We ran DFT-r2SCAN on orthorhombic MgCdHgSe3 (Imm2) and found that its density is 5.638 g/cm³, its mean distance to the nearest neighbour is 2.619 Å, its lattice constant a is 4.320 Å, its lattice constant b is 4.321 Å, its lattice constant c is 18.12 Å and its mean distance from the Se site to its 4 nearest neighbours is 2.636 Å. When triclinic Fe2Au5As3 (P1) is calculated with r2SCAN+rVV10, the density is 12.98 g/cm³, the energy above competing phases is 135 meV/atom, the cohesive energy is 3.75 eV/atom and the states at Fermi level is 0.35 per eV per atom.